Computed values

Q: What does r2SCAN+rVV10 give for Al2PuBr8 (C2/c, no. 15)?
A: The total spin moment is 6.00 μB per formula unit.

Q: What does r2SCAN+U give for CsVCl3 (P63/mmc, no. 194)?
A: The total spin moment is 0.00 μB per formula unit.

Q: What does DFT-HSE06 give for In6MoO12 (R-3, no. 148)?
A: The total spin moment is 0.00 μB per formula unit.

Q: What does DFT-r2SCAN give for CaYMgZn (P4mm)?
A: The total spin moment is 0.41 μB per formula unit.

Q: What does r2SCAN+rVV10 give for RuRhCoAl (P3m1, no. 156) (remark: another spin order may be lower)?
A: The total spin moment is 2.84 μB per formula unit.

Q: What does DFT-r2SCAN give for CuScSe2 (C2/m, no. 12)?
A: The total spin moment is 0.00 μB per formula unit.

Task: estimate the DFT-PBEsol result for Fe2GeN4 (Fd-3m) (remark: another spin order may be lower).
Answer: total spin moment 4.00 μB per formula unit

Task: estimate the r2SCAN+rVV10 result for IOF3 (Cm, no. 8).
Answer: total spin moment 0.00 μB per formula unit

Task: estimate the DFT-r2SCAN result for rhodochrosite (MnCO3) (R-3c).
Answer: total spin moment 0.00 μB per formula unit

Task: estimate the DFT-r2SCAN result for Ti3Ta3Sn2 (R32, no. 155).
Answer: total spin moment 1.98 μB per formula unit

Task: estimate the DFT-r2SCAN result for Li2Ga7 (Cm, no. 8).
Answer: total spin moment 0.00 μB per formula unit

Task: estimate the DFT-r2SCAN result for NbNi9Al2 (P4/mmm, no. 123).
Answer: total spin moment 0.74 μB per formula unit

Task: estimate the r2SCAN+U result for Cu2V3O6 (P-1, no. 2).
Answer: total spin moment 0.00 μB per formula unit

Task: estimate the DFT-r2SCAN result for CaIr2O5 (Pnnm, no. 58) (remark: the magnetic order is undecided).
Answer: total spin moment 0.00 μB per formula unit

Q: What does r2SCAN+U+rVV10 give for KCu2TcBr8 (P-1)?
A: The total spin moment is 0.00 μB per formula unit.

Q: What does DFT-r2SCAN give for OsIr (P-3m1, no. 164)?
A: The total spin moment is 0.00 μB per formula unit.

Task: estimate the DFT-HSE06 result for TiMoVO6 (P-31c, no. 163) (remark: another spin order may be lower).
Answer: total spin moment 3.00 μB per formula unit

Q: What does DFT-r2SCAN give for Ba3Sr4Gd3Lu3NiTe12 (R3, no. 146) (remark: the magnetic order is undecided)?
A: The total spin moment is 7.00 μB per formula unit.

Q: What does DFT-PBEsol give for Ti8Pt8Si7Sb (F-43m, no. 216)?
A: The total spin moment is 0.00 μB per formula unit.

Q: What does DFT-PBEsol give for SmSb2O4Cl (P4/mmm) (remark: another spin order may be lower)?
A: The total spin moment is 5.00 μB per formula unit.

Task: estimate the DFT-HSE06 result for trirutile-type MgTa2O6.
Answer: total spin moment 0.00 μB per formula unit

Q: What does DFT-HSE06 give for USb (Pm-3m)?
A: The total spin moment is 2.99 μB per formula unit.

Q: What does rev-vdW-DF2 give for HgIBr (Cmc21, no. 36)?
A: The total spin moment is 0.00 μB per formula unit.

Task: estimate the HSEsol result for KPbBr3 (Cmcm, no. 63).
Answer: total spin moment 0.00 μB per formula unit